Simulation summary

| Crystal | Space group | System | Functional | H2O adsorption energy E_ads from the exchange-correlation functional used in this trial [eV] |
|---|---|---|---|---|
| monoclinic copper metasilicate | C2/m, No. 12 | (20-1) facet | r2SCAN+rVV10 | -0.42 |